Calculated properties

At the DFT (PBE) level, ordered Hf₀.₅Zr₀.₅Nb₂ (F4̄3m, #216) shows a volume of the conventional unit cell (24 atoms) of 483.9 Å³.

According to r2SCAN meta-GGA, Pt₃Ru (Pm3̄m, #221) has a volume of the conventional unit cell of 59.50 Å³ and a number of formula units Z of 1.

According to PET-OMat-S (machine-learned potential), Fe₂S₃N (Pm, #6) has a volume of the conventional unit cell (6 atoms) of 72.35 Å³.

According to r2SCAN meta-GGA, BaSiO₃ (C2/c, #15) has a volume of the conventional unit cell (60 atoms) of 1027 Å³.